Q: What does r2SCAN+rVV10 shifted to the HSE06 gap give for trigonal SrTmInBr₆ (space group P3̄1c)?
A: The refractive index in the long-wavelength limit is 1.89, the ε_∞ is 3.57, the refractive index at a wavelength of 589 nm is 1.95, the Δn(λ → ∞) is 0.020, the refractive-index anisotropy at 589 nm is 0.021 and the Abbe coefficient is 19.

Q: What does r2SCAN+U+rVV10 shifted to the HSE06 gap give for ZnCo2Cl6 (space group C2/c)?
A: The refractive index in the long-wavelength limit is 1.76, the ε_∞ is 3.11, the refractive index at a wavelength of 589 nm is 1.79, the Δn(λ → ∞) is 0.041, the refractive-index anisotropy at 589 nm is 0.044 and the Abbe coefficient is 35.

Task: estimate the r2SCAN+rVV10 shifted to the HSE06 gap result for monoclinic K₂Cd₂Te₂Se (space group C2/m).
Answer: refractive index in the long-wavelength limit 2.37, ε_∞ 5.63, refractive index at a wavelength of 589 nm 2.65, Δn(λ → ∞) 0.112, refractive-index anisotropy at 589 nm 0.188 and E_onset (direct absorption, α = 1/μm) 2.34 eV

Task: estimate the r2SCAN+rVV10 shifted to the HSE06 gap result for monoclinic K₃Pm₂BiSe₆ (space group C2/m).
Answer: refractive index in the long-wavelength limit 2.47, ε_∞ 6.11, refractive index at a wavelength of 589 nm 2.67, Δn(λ → ∞) 0.179, refractive-index anisotropy at 589 nm 0.251 and Abbe coefficient 9.1

Task: estimate the r2SCAN shifted to the HSE06 gap result for monoclinic ErAc₂ScO₆ (space group P2₁/c).
Answer: refractive index in the long-wavelength limit 2.00, ε_∞ 4.00, refractive index at a wavelength of 589 nm 2.03, Δn(λ → ∞) 0.023, refractive-index anisotropy at 589 nm 0.025 and Abbe coefficient 46

Task: estimate the r2SCAN shifted to the HSE06 gap result for monoclinic Sr₂PuNbO₆ (space group C2/m).
Answer: refractive index in the long-wavelength limit 2.28, ε_∞ 5.21, refractive index at a wavelength of 589 nm 2.74, Δn(λ → ∞) 0.140, refractive-index anisotropy at 589 nm 0.200 and E_onset (direct absorption, α = 1/μm) 1.85 eV

Q: What does r2SCAN shifted to the HSE06 gap give for monoclinic NaNbO₂F₂ (space group P2₁/c)?
A: The refractive index in the long-wavelength limit is 1.81, the ε_∞ is 3.29, the refractive index at a wavelength of 589 nm is 1.85, the Δn(λ → ∞) is 0.183, the refractive-index anisotropy at 589 nm is 0.205 and the Abbe coefficient is 28.

Q: What does r2SCAN shifted to the HSE06 gap give for tetragonal ZnOs₂O₆ (space group P4₂/mnm)?
A: The refractive index in the long-wavelength limit is 3.40, the ε_∞ is 11.6, the refractive index at a wavelength of 589 nm is 4.42, the Δn(λ → ∞) is 0.106, the refractive-index anisotropy at 589 nm is 1.363 and the E_onset (direct absorption, α = 1/μm) is 1.48 eV.

Task: estimate the r2SCAN+rVV10 shifted to the HSE06 gap result for Ca2IBr3 (space group P-3m1).
Answer: refractive index in the long-wavelength limit 1.80, ε_∞ 3.25, refractive index at a wavelength of 589 nm 1.84, Δn(λ → ∞) 0.023, refractive-index anisotropy at 589 nm 0.025 and Abbe coefficient 32

Q: What does r2SCAN shifted to the HSE06 gap give for trigonal Cs₂NaIrH₆ (space group P3̄m1)?
A: The refractive index in the long-wavelength limit is 1.74, the ε_∞ is 3.03, the refractive index at a wavelength of 589 nm is 1.78, the Δn(λ → ∞) is 0.014, the refractive-index anisotropy at 589 nm is 0.015 and the Abbe coefficient is 25.

Q: What does r2SCAN shifted to the HSE06 gap give for monoclinic Na₃ScCr₂S₆ (space group C2/m)?
A: The refractive index in the long-wavelength limit is 2.47, the ε_∞ is 6.11, the refractive index at a wavelength of 589 nm is 2.68, the Δn(λ → ∞) is 0.236, the refractive-index anisotropy at 589 nm is 0.340 and the Abbe coefficient is 7.5.

Task: estimate the r2SCAN shifted to the HSE06 gap result for pyrochlore yttrium hafnate (space group Fd3̄m).
Answer: refractive index in the long-wavelength limit 1.99, ε_∞ 3.94, refractive index at a wavelength of 589 nm 2.02, Abbe coefficient 46, E_onset (direct absorption, α = 1/μm) 5.71 eV and calculated absorption onset relative to the band gap 0.91 eV